Formula	Symmetry	Case	experimental value	Theory	Remark	Result
intermetallic La₄CoIn	C2/m, #12	-	-	r2SCAN	-	hyperbolic bandwidth 0.00 eV; average interband dielectric loss factor ε″ over the 800–2500 nm band 45
tin chloride (SnCl₃)	C2/m, #12	at 6 GPa	-	PET-OMAD-S+D3(BJ) (machine-learned potential)	doubtful: the cells may differ in a second way, such as a distortion that only some of them made, so their differences needn't come from the stated change	mean atomic volume 22.2 Å3/atom
Li₂HfTiIr₂Ge₂	P4̄m2, #115	-	-	r2SCAN	-	calculated bandgap energy 1.24 eV
intermetallic TiCr₂Ni₉	P4/mmm, #123	-	-	r²SCAN with spin–orbit coupling	-	spin magnetisation 0.39 T
intermetallic V₃Zn₄	P6/mmm, #191	-	-	r2SCAN	-	enthalpy of formation 0.16 eV/atom
intermetallic RhCu₄Al₅	C2/m, #12	-	-	HSE06	-	D(E) averaged from about 0.2 eV below to about 0.2 eV above EF 0.228 states/eV per atom
La2CoSn4	Amm2	-	-	r2SCAN	-	worst-axis ρ0λ 81.3 ×10⁻¹⁶ Ω m²
intermetallic Sr₂Ag₃Ga₂	Cmcm, #63	-	-	r2SCAN	-	bulk modulus B 49 GPa
Ca₆Au₂NS	P2₁/c, #14	-	-	r²SCAN+rVV10	-	worst-axis ρ0λ 38.4 ×10⁻¹⁶ Ω m²
intermetallic Ni₁₂Sn₃Bi	P4/mmm, #123	-	-	r2SCAN	-	unscreened free-electron (Drude) plasma energy 2.16 eV; smallest principal value of unscreened ħω_p 1.87 eV; lowest bulk plasmon energy 16.39 eV; LSPR quality factor −ε′/ε″ (λ = 633 nm) 0.70; percentage of solar radiation absorbed by an opaque slab 35 %; daylight transmission at 10 nm thickness 28 %
NaVO₂F₂	P2₁, #4	-	-	HSE06	-	calculated direct band gap 4.45 eV; calculated band gap with SOC 3.86 eV
PrRh2Ge2	I4/mmm	(001) surface, ending in Ge over 2 Rh	-	r2SCAN	-	work function Φ 4.60 eV
O3-NaRhO₂	-	fluorine on the oxygen site (F_O), in the growth environment that most promotes this defect	-	r²SCAN with HSE06 band edges	-	ΔEf(q = +1) with the Fermi energy at the VBM 0.52 eV; ΔEf(q = 0) with the Fermi energy at the VBM 2.32 eV; ΔEf(q = -1) with the Fermi energy at the VBM 4.62 eV
Ba3AlP3	Pnma	-	-	r²SCAN+rVV10	-	modulus of rigidity 22.0 GPa; E 55.4 GPa; Poisson's ratio 0.26; mass density 4.24 g/cm^3; bulk modulus 37.8 GPa; universal elastic anisotropy index 0.14
Na₂TlPO₄	I4̄2m, #121	fluorine on the oxygen site (F_O), 1 of 16 replaced	-	r2SCAN	-	lattice parameter a 5.639 Å; c-axis length 7.509 Å; avg. dopant–NN distance 1.659 Å; ΔV_atom/V_atom 3.117 %
zirconium chromium vanadium carbide (ZrCrV₄C₂)	C2/m, #12	m/n superlattice, m = 2, n = 2	-	r2SCAN	-	mean atomic volume 11.7 Å3/atom
Cs₆BiSbTe₆	R3m, #160	-	-	r2SCAN	-	me* 0.51 mₑ
BaGeS3	C2/m	-	-	r²SCAN+rVV10	-	mean atomic volume 25.8 Å3/atom
indium arsenide (InAs)	-	(110) surface	surface energy 0.43 J/m² (single crystal, (110) face, indentation)	r²SCAN+rVV10	-	surface energy 0.69 J/m2
Zr₆Ni₂LiCu₃Al₆	P6̄, #174	-	-	r2SCAN	-	mass density 5.751 g/cm^3; ⟨dNN⟩ 2.566 Å; lattice parameter a 6.526 Å; c-axis length 8.018 Å; mean nearest-neighbour (NN) distance of copper for a coordination number of 9 2.711 Å; mean nearest-neighbour (NN) distance of lithium for a coordination number of 9 2.761 Å
Ge3SiO8	P3221	O vacancy, site 6c at 0.19 0.55 0.92	-	HSE06	further charges may be stable	transition level (2+/0) above Ev 2.19 eV; transition level (2+/0) below Ec 3.75 eV; acceptor level (0/-) above Ev 5.61 eV; acceptor level (0/-) below Ec 0.33 eV
ZnSiP	Cm, #8	T = 600 K	-	r²SCAN+rVV10	-	cutoff frequency for 50% of the phonon heat transport in 100 nm grains 131 cm-1; cutoff frequency for 90% of the phonon heat transport in 100 nm grains 258 cm-1
AgBS₂	C2/c, #15	(001) surface, t_film = 4.6 Å	-	PBEsol	-	calculated bandgap energy 2.29 eV
TlAuTe3	P21/m	-	-	r²SCAN+rVV10	-	mass density 8.19 g/cm^3; decomposition energy ΔEd (compound minus competing phases) 39 meV/atom; atomization energy per atom 2.82 eV/atom